Simulation summary

Compound; Symmetry; Method; Fermi-level density of states [per eV per atom]
Zn2AuMn; I4/mmm, #139; r²SCAN; 0.28
Lu2NS; P63/mmc, #194; r²SCAN; 0.33